DFT results

| compound | space group | method | result |
|---|---|---|---|
| Al2PAs | P-4m2 | MACE-MPA-0 (machine-learned potential) | conventional cell volume 87.77 Å³; number of atoms in the cell 4; volume per atom 21.94 Å³ |
| TiSnTaS6 | Cm | rVV10 | conventional cell volume (Z = 2) 386.2 Å³ |
| Sb2Te | Cmcm | r2SCAN+D4 | conventional cell volume (Z = 4) 395.8 Å³ |
| TaNb2Mo2Rh | I4mm | r2SCAN+SOC | conventional cell volume (24 atoms) 395.0 Å³ |
| nickel selenite | Pnma | r2SCAN+U | conventional cell volume (Z = 4) 220.6 Å³; volume per atom 11.03 Å³ |
| Y3CBi | P4/mbm | DFT-r2SCAN | conventional cell volume (Z = 2) 237.4 Å³ |
| Ag2ZnCoS3 | Cc | HSE06+D3 | conventional cell volume (28 atoms) 538.2 Å³ |
| Ce5P4S | Immm | DFT-r2SCAN | conventional cell volume 518.8 Å³; number of formula units Z 2; volume per atom 25.94 Å³ |
| AuCuSn2 | R-3 | DFT-PBEsol | conventional cell volume (hexagonal axes) 735.9 Å³; number of atoms in the cell 36 |
| Li3Pd4Te | Im-3m | r2SCAN+rVV10 | conventional cell volume (Z = 2) 233.6 Å³ |
| Ca2ScHfSb4 | P2/m | r2SCAN+rVV10 | conventional cell volume (Z = 1) 223.6 Å³; volume per atom 27.95 Å³ |
| Zr2Ti3VO2 | Imm2 | DFT-PBEsol | conventional cell volume 224.1 Å³; number of formula units Z 2; volume per atom 14.01 Å³ |
| GeSiO4 | C2 | MACE-MPA-0 (machine-learned potential) | conventional cell volume (24 atoms) 395.8 Å³; volume per atom 16.49 Å³ |
| Na2Nb2Se3Te | P3m1 | DFT-HSE06 | conventional cell volume (8 atoms) 170.3 Å³; volume per atom 21.28 Å³ |
| γ-Nb4N3 | I4/mmm | DFT-r2SCAN | conventional cell volume (14 atoms) 166.5 Å³; volume per atom 11.89 Å³ |
| MoPd5Ag2 | I4/mmm | DFT-r2SCAN | conventional cell volume (16 atoms) 247.5 Å³ |